{"formula": "Ti6PdSn2", "sg": "P-62m, hexagonal", "xc": "MACE-MPA-0 (machine-learned potential)", "unit cell volume [Å³]": 162.0, "number of formula units Z": 1, "volume per atom [Å³]": 18.00}
{"formula": "Sn4CdSTe4", "sg": "R3m, rhombohedral", "xc": "DFT (PBE)", "unit-cell volume (hexagonal axes, 30 atoms) [Å³]": 910.0}
{"formula": "Zr6AlGa2C3", "sg": "C2/m, monoclinic", "xc": "PET-OMAD-S (machine-learned potential)", "volume of the conventional unit cell (Z = 2) [Å³]": 398.4}
{"formula": "HfRuRhAl", "sg": "F-43m, cubic", "xc": "PET-OMAD-S (machine-learned potential)", "unit-cell volume (Z = 4) [Å³]": 238.4}
{"formula": "MnZn4", "sg": "Im-3m, cubic", "xc": "DFT (r2SCAN)", "remark": "not the ground state", "unit cell volume [Å³]": 188.5, "number of atoms in the cell": 10}
{"formula": "Ca3(BO3)P", "sg": "P6_3/mmc, hexagonal", "xc": "DFT (r2SCAN)", "unit cell volume (Z = 2) [Å³]": 262.4}
{"formula": "Ba3P2O2S6", "sg": "P-3m1", "xc": "MACE-MPA-0+D3(BJ) (machine-learned potential)", "volume of the conventional unit cell [Å³]": 316.6, "number of formula units Z": 1}
{"formula": "Co3ZrO5", "sg": "Cm, monoclinic", "xc": "r2SCAN+U", "conventional cell volume (18 atoms) [Å³]": 200.3, "volume per atom [Å³]": 11.13}
{"formula": "Ti2Au3Al", "sg": "P2/m, monoclinic", "xc": "DFT (r2SCAN)", "unit cell volume (24 atoms) [Å³]": 400.3}
{"formula": "Cu2Cl3", "sg": "Imm2, orthorhombic", "xc": "DFT (r2SCAN)", "cell volume V (Z = 2) [Å³]": 221.9}
{"formula": "Al2Ga2P3As", "sg": "P3m1, trigonal", "xc": "DFT (PBEsol)", "unit cell volume [Å³]": 166.9, "number of formula units Z": 1}
{"formula": "tantalum triselenide", "sg": "Pmmn, orthorhombic", "xc": "r2SCAN+rVV10", "volume of the conventional unit cell (Z = 2) [Å³]": 182.0, "volume per atom [Å³]": 22.75}
{"formula": "TiRuIrAl", "sg": "F-43m", "xc": "PET-OMAD-S (machine-learned potential)", "volume of the conventional unit cell (Z = 4) [Å³]": 219.9}
{"formula": "TiGeO4", "sg": "Cmmm, orthorhombic", "xc": "SevenNet-0+D3(BJ) (machine-learned potential)", "conventional cell volume [Å³]": 120.7, "number of formula units Z": 2}
{"formula": "orthorhombic yttrium indate", "xc": "PET-OMat-S+D3(BJ) (machine-learned potential)", "volume of the conventional unit cell [Å³]": 261.7, "number of formula units Z": 4, "volume per atom [Å³]": 13.08}
{"formula": "V6Mo5Pd", "sg": "Immm", "xc": "DFT (r2SCAN)", "volume of the conventional unit cell [Å³]": 341.5, "number of formula units Z": 2}